tetragonal CrNi6Zn (space group P4/mmm) by r2SCAN meta-GGA → states at the Fermi level per eV per atom of its element (Cr 3d) 0.98, states at the Fermi level per eV per atom of its element (Ni 3d) 0.97, states at the Fermi level per eV per atom of its element (Zn 3d) 0.008
monoclinic La3Pt4Cu2 (space group C2/m) by r2SCAN meta-GGA → states at the Fermi level per eV per atom of its element (La 5d) 0.53, states at the Fermi level per eV per atom of its element (La 4f) 0.051, states at the Fermi level per eV per atom of its element (Pt 5d) 0.22, states at the Fermi level per eV per atom of its element (Cu 3d) 0.12
orthorhombic La6GeS4 (space group Cmcm) by r²SCAN+rVV10 → states at the Fermi level per eV per atom of its element (La 5d) 0.90, states at the Fermi level per eV per atom of its element (La 4f) 0.15, states at the Fermi level per eV per atom of its element (Ge 4s) 0.006, states at the Fermi level per eV per atom of its element (Ge 4p) 0.14, states at the Fermi level per eV per atom of its element (S 3p) 0.064
CaAu6Al3 (space group P1) by r2SCAN meta-GGA → states at the Fermi level per eV per atom of its element (Ca 3d) 0.32, states at the Fermi level per eV per atom of its element (Au 5d) 0.080, states at the Fermi level per eV per atom of its element (Al 3p) 0.43
tetragonal ScCu4 (space group I4/m) by r2SCAN meta-GGA → states at the Fermi level per eV per atom of its element (Sc 3d) 0.64, states at the Fermi level per eV per atom of its element (Cu 3d) 0.064
cubic TiTaV4 (space group F-43m) by r2SCAN meta-GGA → states at the Fermi level per eV per atom of its element (Ti 3d) 1.86, states at the Fermi level per eV per atom of its element (Ta 5d) 0.96, states at the Fermi level per eV per atom of its element (V 3d) 1.58
orthorhombic Hf7Co2Sn2 (space group Imm2) by r2SCAN meta-GGA → states at the Fermi level per eV per atom of its element (Hf 5d) 0.89, states at the Fermi level per eV per atom of its element (Co 3d) 0.58, states at the Fermi level per eV per atom of its element (Sn 5s) 0.020, states at the Fermi level per eV per atom of its element (Sn 5p) 0.25
cubic CaMgAgIn (space group F-43m) by r2SCAN meta-GGA → states at the Fermi level per eV per atom of its element (Ca 3d) 0.62, states at the Fermi level per eV per atom of its element (Ag 4d) 0.068, states at the Fermi level per eV per atom of its element (In 5s) 0.025, states at the Fermi level per eV per atom of its element (In 5p) 0.85
Au4ZnAl (space group C2/c) by r2SCAN meta-GGA → states at the Fermi level per eV per atom of its element (Au 5d) 0.071, states at the Fermi level per eV per atom of its element (Zn 3d) 0.006, states at the Fermi level per eV per atom of its element (Al 3p) 0.35
tetragonal SrMg2ZnGe (space group I4mm) by r2SCAN meta-GGA → states at the Fermi level per eV per atom of its element (Sr 4d) 0.41, states at the Fermi level per eV per atom of its element (Zn 3d) 0.005, states at the Fermi level per eV per atom of its element (Ge 4s) 0.019, states at the Fermi level per eV per atom of its element (Ge 4p) 0.31
W4FeIr5 (space group P4/mmm) by r2SCAN meta-GGA → states at the Fermi level per eV per atom of its element (W 5d) 0.46, states at the Fermi level per eV per atom of its element (Fe 3d) 0.61, states at the Fermi level per eV per atom of its element (Ir 5d) 0.31
Zr2Zn16In (space group R3m) by r2SCAN meta-GGA → states at the Fermi level per eV per atom of its element (Zr 4d) 1.03, states at the Fermi level per eV per atom of its element (Zn 3d) 0.006, states at the Fermi level per eV per atom of its element (In 5s) 0.025, states at the Fermi level per eV per atom of its element (In 5p) 0.18
monoclinic Ba2Au2Sn (space group C2/c) by r2SCAN meta-GGA → states at the Fermi level per eV per atom of its element (Ba 5d) 0.22, states at the Fermi level per eV per atom of its element (Au 5d) 0.035, states at the Fermi level per eV per atom of its element (Sn 5s) 0.019, states at the Fermi level per eV per atom of its element (Sn 5p) 0.23
Sc5CoBi2 (space group Pbam) by r2SCAN meta-GGA → states at the Fermi level per eV per atom of its element (Sc 3d) 0.54, states at the Fermi level per eV per atom of its element (Co 3d) 0.15, states at the Fermi level per eV per atom of its element (Bi 6s) 0.008, states at the Fermi level per eV per atom of its element (Bi 6p) 0.059
CaGaBi2 (space group P4/mmm) by r²SCAN+rVV10 → states at the Fermi level per eV per atom of its element (Ca 3d) 0.21, states at the Fermi level per eV per atom of its element (Ga 4s) 0.085, states at the Fermi level per eV per atom of its element (Ga 4p) 0.20, states at the Fermi level per eV per atom of its element (Bi 6s) 0.031, states at the Fermi level per eV per atom of its element (Bi 6p) 0.40
monoclinic SrZn2Ge2 (space group C2/m) by r2SCAN meta-GGA → states at the Fermi level per eV per atom of its element (Sr 4d) 0.096, states at the Fermi level per eV per atom of its element (Zn 3d) 0.004, states at the Fermi level per eV per atom of its element (Ge 4s) 0.030, states at the Fermi level per eV per atom of its element (Ge 4p) 0.091
tetragonal TaWIr2 (space group P4/mmm) by r2SCAN meta-GGA → states at the Fermi level per eV per atom of its element (Ta 5d) 0.55, states at the Fermi level per eV per atom of its element (W 5d) 0.94, states at the Fermi level per eV per atom of its element (Ir 5d) 0.38
tetragonal TmB2C2 (space group P4/mbm) by r2SCAN meta-GGA → states at the Fermi level per eV per atom of its element (Tm 5d) 0.45, states at the Fermi level per eV per atom of its element (B 2p) 0.091, states at the Fermi level per eV per atom of its element (C 2p) 0.062
monoclinic Y3Pd4Zn7 (space group C2/m) by r2SCAN meta-GGA → states at the Fermi level per eV per atom of its element (Y 4d) 0.88, states at the Fermi level per eV per atom of its element (Pd 4d) 0.15, states at the Fermi level per eV per atom of its element (Zn 3d) 0.008
tetragonal Sr3Fe2RuO9 (space group P4/mmm) by r²SCAN+U → states at the Fermi level per eV per atom of its element (Sr 4d) 0.002, states at the Fermi level per eV per atom of its element (Fe 3d) 0.11, states at the Fermi level per eV per atom of its element (Ru 4d) 0.027, states at the Fermi level per eV per atom of its element (O 2p) 0.070
orthorhombic Ta3GaC (space group Cmcm) by r2SCAN meta-GGA → states at the Fermi level per eV per atom of its element (Ta 5d) 0.54, states at the Fermi level per eV per atom of its element (Ga 4s) 0.011, states at the Fermi level per eV per atom of its element (Ga 4p) 0.11, states at the Fermi level per eV per atom of its element (C 2p) 0.070
cubic Pt4AuSe8 (space group F-43m) by r2SCAN meta-GGA → states at the Fermi level per eV per atom of its element (Pt 5d) 0.45, states at the Fermi level per eV per atom of its element (Au 5d) 0.064, states at the Fermi level per eV per atom of its element (Se 4p) 0.37
orthorhombic MnRh6Ga5 (space group Cmmm) by r2SCAN meta-GGA → states at the Fermi level per eV per atom of its element (Mn 3d) 0.14, states at the Fermi level per eV per atom of its element (Rh 4d) 0.22, states at the Fermi level per eV per atom of its element (Ga 4s) 0.010, states at the Fermi level per eV per atom of its element (Ga 4p) 0.096
monoclinic Ca2InBiAs (space group P21/m) by r²SCAN+rVV10 → states at the Fermi level per eV per atom of its element (As 4p) 0.027